## SrEuCN2Br2 (Cm, #8)
r2SCAN results
electron density-of-states effective mass: 0.32 m_e
Nc at 300 K: 4.5e+18 cm^-3
energy difference from the first conduction band to the next with the same spin: 0.35 eV
exchange splitting between the conduction band minima of the two spin channels: 0.19 eV
effective mass of holes: 48 m_e
hole density-of-states effective mass: 17 m_e

## C32H30S2 (P-1)
r2SCAN+rVV10 results
electron density-of-states effective mass: 5.6 m_e
Nc at 300 K: 3.3e+20 cm^-3
splitting between the lowest and second-lowest conduction bands: 1.06 eV
effective mass of holes: 6.4 m_e
hole density-of-states effective mass: 7.2 m_e
hole effective density of states (Nv) at 300 K: 4.9e+20 cm^-3

## InAuS (P2_1/c, #14)
r2SCAN results
electron density-of-states effective mass: 1.3 m_e
Nc at 300 K: 3.9e+19 cm^-3
splitting between the lowest and second-lowest conduction bands: 0.12 eV
effective mass of holes: 0.41 m_e
hole density-of-states effective mass: 1.0 m_e
hole effective density of states (Nv) at 300 K: 2.5e+19 cm^-3

## TlCdI3 (Pnma)
r2SCAN+rVV10 results
electron density-of-states effective mass: 1.5 m_e
Nc at 300 K: 4.5e+19 cm^-3
splitting between the lowest and second-lowest conduction bands: 0.00 eV
effective mass of holes: 1.0 m_e
hole density-of-states effective mass: 1.6 m_e
hole effective density of states (Nv) at 300 K: 5.2e+19 cm^-3

## Nb3LaO9 (P2_1/m, #11)
r2SCAN results
electron density-of-states effective mass: 1.7 m_e
Nc at 300 K: 5.7e+19 cm^-3
splitting between the lowest and second-lowest conduction bands: 0.05 eV
effective mass of holes: 6.1 m_e
hole density-of-states effective mass: 16 m_e
hole effective density of states (Nv) at 300 K: 1.6e+21 cm^-3

## CaHfTi2O7 (P-1)
r2SCAN results
electron density-of-states effective mass: 14 m_e
Nc at 300 K: 1.3e+21 cm^-3
splitting between the lowest and second-lowest conduction bands: 0.00 eV
effective mass of holes: 5.4 m_e
hole density-of-states effective mass: 6.3 m_e
hole effective density of states (Nv) at 300 K: 4e+20 cm^-3

## CaRb2P2O6 (R-3m, #166)
r2SCAN results
electron density-of-states effective mass: 0.56 m_e
Nc at 300 K: 1e+19 cm^-3
splitting between the lowest and second-lowest conduction bands: 0.70 eV
effective mass of holes: 1.4 m_e
hole density-of-states effective mass: 1.6 m_e
hole effective density of states (Nv) at 300 K: 5.1e+19 cm^-3

## YTlCl4 (C2/c, #15)
r2SCAN+rVV10 results
electron density-of-states effective mass: 2.4 m_e
Nc at 300 K: 9.1e+19 cm^-3
splitting between the lowest and second-lowest conduction bands: 0.06 eV
effective mass of holes: 1.6 m_e
hole density-of-states effective mass: 3.7 m_e
hole effective density of states (Nv) at 300 K: 1.8e+20 cm^-3

## MnCaK2Cl6 (R-3, #148)
r2SCAN+U+rVV10 results
electron density-of-states effective mass: 5.5 m_e
Nc at 300 K: 3.2e+20 cm^-3
energy difference from the first conduction band to the next with the same spin: 0.03 eV
hole density-of-states effective mass: 31 m_e
hole effective density of states (Nv) at 300 K: 4.4e+21 cm^-3
E(VB) − E(VB−1) in the spin channel of the valence-band maximum: 0.00 eV

## CoSb3P6O24 (P1, #1)
r2SCAN+U results
electron density-of-states effective mass: 11 m_e
Nc at 300 K: 9.5e+20 cm^-3
energy difference from the first conduction band to the next with the same spin: 0.04 eV
exchange splitting between the conduction band minima of the two spin channels: 1.48 eV
effective mass of holes: 21 m_e
hole density-of-states effective mass: 7.4 m_e

## HoCaKBr6 (P-31c, #163)
r2SCAN+rVV10 results
electron density-of-states effective mass: 6.3 m_e
Nc at 300 K: 3.9e+20 cm^-3
splitting between the lowest and second-lowest conduction bands: 0.00 eV
effective mass of holes: 3.4 m_e
hole density-of-states effective mass: 8.5 m_e
hole effective density of states (Nv) at 300 K: 6.2e+20 cm^-3

## CoS (P4/m)
r2SCAN results
electron density-of-states effective mass: 9.3 m_e
Nc at 300 K: 7.1e+20 cm^-3
energy difference from the first conduction band to the next with the same spin: 0.00 eV
effective mass of holes: 14 m_e
hole density-of-states effective mass: 15 m_e
hole effective density of states (Nv) at 300 K: 1.5e+21 cm^-3

## CoMg14CuO16 (Pmmm, #47)
r2SCAN+U results
electron density-of-states effective mass: 3.3 m_e
Nc at 300 K: 1.5e+20 cm^-3
energy difference from the first conduction band to the next with the same spin: 1.68 eV
effective mass of holes: 5.1 m_e
hole density-of-states effective mass: 5.2 m_e
hole effective density of states (Nv) at 300 K: 3e+20 cm^-3

## Rb3Ti2Cl9 (Cmc21)
r2SCAN+U+rVV10 results
electron density-of-states effective mass: 4.6 m_e
Nc at 300 K: 2.4e+20 cm^-3
energy difference from the first conduction band to the next with the same spin: 0.00 eV
exchange splitting between the conduction band minima of the two spin channels: 0.47 eV
effective mass of holes: 11 m_e
hole density-of-states effective mass: 6.0 m_e

## BiGdSe3 (R3m, #160)
r2SCAN+rVV10 results
electron density-of-states effective mass: 0.46 m_e
Nc at 300 K: 7.8e+18 cm^-3
energy difference from the first conduction band to the next with the same spin: 0.65 eV
effective mass of holes: 0.91 m_e
hole density-of-states effective mass: 1.6 m_e
hole effective density of states (Nv) at 300 K: 4.9e+19 cm^-3

## Fe4P6ON12 (I-43m, #217)
r2SCAN results
electron density-of-states effective mass: 9.1 m_e
Nc at 300 K: 6.9e+20 cm^-3
energy difference from the first conduction band to the next with the same spin: 0.04 eV
exchange splitting between the conduction band minima of the two spin channels: 0.04 eV
effective mass of holes: 17 m_e
hole density-of-states effective mass: 9.5 m_e

## Co6Ba4F19 (C2, #5)
r2SCAN+U results
electron density-of-states effective mass: 30 m_e
Nc at 300 K: 4.2e+21 cm^-3
energy difference from the first conduction band to the next with the same spin: 0.01 eV
exchange splitting between the conduction band minima of the two spin channels: 0.02 eV
hole density-of-states effective mass: 18 m_e
hole effective density of states (Nv) at 300 K: 2e+21 cm^-3

## TmCeTl2Se4 (P2/m, #10)
r2SCAN+rVV10 results
electron density-of-states effective mass: 6.9 m_e
Nc at 300 K: 4.5e+20 cm^-3
energy difference from the first conduction band to the next with the same spin: 0.00 eV
exchange splitting between the conduction band minima of the two spin channels: 0.15 eV
hole density-of-states effective mass: 14 m_e
hole effective density of states (Nv) at 300 K: 1.3e+21 cm^-3

## LiTlAgBr3 (P21/m)
r2SCAN+rVV10 results
electron density-of-states effective mass: 0.76 m_e
Nc at 300 K: 1.6e+19 cm^-3
splitting between the lowest and second-lowest conduction bands: 1.01 eV
effective mass of holes: 1.7 m_e
hole density-of-states effective mass: 3.7 m_e
hole effective density of states (Nv) at 300 K: 1.8e+20 cm^-3

## Cs2CuAuF8 (Immm)
r2SCAN results
electron density-of-states effective mass: 31 m_e
Nc at 300 K: 4.4e+21 cm^-3
splitting between the lowest and second-lowest conduction bands: 1.32 eV
effective mass of holes: 25 m_e
hole density-of-states effective mass: 25 m_e
hole effective density of states (Nv) at 300 K: 3.1e+21 cm^-3

## RhInZnO4 (Imma, #74)
r2SCAN results
electron density-of-states effective mass: 0.53 m_e
Nc at 300 K: 9.6e+18 cm^-3
splitting between the lowest and second-lowest conduction bands: 0.92 eV
effective mass of holes: 2.3 m_e
hole density-of-states effective mass: 2.2 m_e
hole effective density of states (Nv) at 300 K: 8.3e+19 cm^-3

## TaLuRa2O6 (Fm-3m, #225)
r2SCAN results
electron density-of-states effective mass: 5.2 m_e
Nc at 300 K: 3e+20 cm^-3
splitting between the lowest and second-lowest conduction bands: 0.00 eV
effective mass of holes: 2.1 m_e
hole density-of-states effective mass: 5.7 m_e
hole effective density of states (Nv) at 300 K: 3.4e+20 cm^-3

## Hf2ON2 (P1, #1)
r2SCAN results
electron density-of-states effective mass: 0.67 m_e
Nc at 300 K: 1.4e+19 cm^-3
splitting between the lowest and second-lowest conduction bands: 0.60 eV
effective mass of holes: 2.5 m_e
hole density-of-states effective mass: 3.8 m_e
hole effective density of states (Nv) at 300 K: 1.9e+20 cm^-3

## C16H28N2O10PtS4 (P-1, #2)
r2SCAN+rVV10 results
electron density-of-states effective mass: 2.7 m_e
Nc at 300 K: 1.1e+20 cm^-3
splitting between the lowest and second-lowest conduction bands: 0.83 eV
effective mass of holes: 9.7 m_e
hole density-of-states effective mass: 9.5 m_e
hole effective density of states (Nv) at 300 K: 7.4e+20 cm^-3